DFT results

Crystal; Symmetry; Method; Calculated optical absorption onset relative to Eg [eV]; Energy at which direct absorption first reaches 10 per micrometre [eV]; α_dir(589 nm) [per μm]; Ideal solar cell efficiency for a 0.5 μm thick absorber with direct absorption only [%]
triclinic Fe10O11F9; P1, No. 1; r²SCAN+U shifted to the HSE06 gap; 0.03; 1.03; 4.9; 30.4